DFT results

Calculations on CsMn3O6 [#12] with r2SCAN+U yield an antiferromagnetic ordering temperature of 83 K, a T_ord (mean field) of 177 K, a Curie-Weiss temperature θ_CW of 13 K, a magnon bandwidth of 40 meV, a maximum magnon velocity v_max of 4.3 km/s and a slowest spin-wave velocity v_sw of 0.59 km/s.

With r2SCAN meta-GGA, we obtain for Ni2VGa [#139] (remark: With all its spins parallel, the crystal lies 2.7 meV per spin above this order in r2SCAN, which is far less than in the model. So its spins don't follow the model, and none of these values can be relied on) an antiferromagnetic ordering temperature of 251 K, a T_ord (mean field) of 326 K, a magnon bandwidth of 170 meV and a maximum magnon velocity v_max of 42 km/s.

With r2SCAN meta-GGA, we obtain for HgRhF6 [#148] an antiferromagnetic ordering temperature of 0.62 K, a T_ord (mean field) of 1.4 K and a Curie-Weiss temperature θ_CW of -2.0 K.

With r2SCAN meta-GGA, we obtain for VCuSb [#129] (remark: The state that began with all its spins parallel has lost its moments, and lies 77 meV per spin above this order in r2SCAN, which is far less than parallel spins do in the model. So its spins don't follow the model, and none of these values can be relied on) an antiferromagnetic ordering temperature of 538 K, a T_ord (mean field) of 978 K, a Curie-Weiss temperature θ_CW of -1070 K, a magnon bandwidth of 458 meV and a maximum magnon velocity v_max of 120 km/s.

Calculations on cobalt thiogallate [#82] with r2SCAN meta-GGA yield an antiferromagnetic ordering temperature of 14 K, a T_ord (mean field) of 31 K, a Curie-Weiss temperature θ_CW of -39 K, a magnon bandwidth of 6.1 meV and a maximum magnon velocity v_max of 4.8 km/s.

With r2SCAN+U, we obtain for Rb3Mn2F7 [#139] an antiferromagnetic ordering temperature of 48 K, a T_ord (mean field) of 91 K, a Curie-Weiss temperature θ_CW of -97 K, a magnon bandwidth of 9.4 meV and a maximum magnon velocity v_max of 3.9 km/s.